First-principles data

Compound & Symmetry & Functional & Remark & Magnetic moment [μB/formula unit] \\
\hline
hexagonal Lu4SnN3 & No. 194 & r²SCAN & - & 0.00 \\
monoclinic Ni2WO5 & No. 14 & r2SCAN+U & - & 0.00 \\
tetragonal NaLiFe2P2 & No. 99 & r²SCAN & - & 0.00 \\
monoclinic LiCdPuO5 & No. 15 & r²SCAN & - & 0.00 \\
ilmenite AgSbO3 & - & r²SCAN & - & 0.00 \\
rhombohedral NaSr2Zr5Zn14 & No. 160 & r2SCAN+rVV10 & - & 0.00 \\
monoclinic Lu2Si2O7 & No. 12 & PBE & - & 0.00 \\
tetragonal Sr2CdZnS4 & No. 121 & r²SCAN & - & 0.00 \\
tetragonal FeCo3 & No. 123 & r²SCAN & - & 8.13 \\
NaMgPb & P-62m & PBE & - & 0.00 \\
Na3Co4O8 & R-3m & r²SCAN & - & 0.00 \\
orthorhombic Fe5Rh7Sn4 & No. 23 & PBE & - & 16.66 \\
YTh2O & P-3m1 & r²SCAN & - & 0.22 \\
CePtGe & I41md & r²SCAN & the magnetic order is undecided & 0.97 \\
orthorhombic RbNaCaI3Br & No. 62 & r²SCAN & - & 0.00 \\
tetragonal Cs3CoF5 & No. 140 & r2SCAN+U & - & 3.00 \\
tetragonal TaGa & No. 123 & r²SCAN & - & 0.00 \\
tetragonal Rb2MnH5 & No. 123 & r²SCAN & - & 0.00 \\
HfFe4Ag & F-43m & r²SCAN & - & 9.06 \\
monoclinic LuMn4B3O10 & No. 8 & r²SCAN & - & 0.00 \\
trigonal Li2ZnSeS & No. 156 & r²SCAN & - & 0.00 \\
monoclinic KPuGeO5 & No. 15 & r2SCAN+U & - & 3.00 \\
TaFe6Al & P4/mmm & WC & another spin order may be lower & 11.21 \\
TaMnNi6 & P4/mmm & PBEsol+SOC & - & 4.35 \\
hexagonal Hf2InN & No. 194 & r²SCAN & - & 0.00 \\
monoclinic FeNi3Al & No. 12 & r²SCAN & - & 3.9 \\
Sr3MnN4 & P1 & r²SCAN & - & 1.00 \\
tetragonal BaCa2 & No. 139 & r²SCAN & - & 0.00 \\
orthorhombic Eu2Ni2Hg & No. 65 & r²SCAN & the magnetic order is undecided & 13.87 \\
monoclinic TiVMoSnS8 & No. 10 & LDA & another spin order may be lower & 1.14 \\
orthorhombic Fe4Co & No. 69 & LDA & - & 11.95 \\
tetragonal Lu5Ge3 & No. 140 & r²SCAN & the magnetic order is undecided & 1.23 \\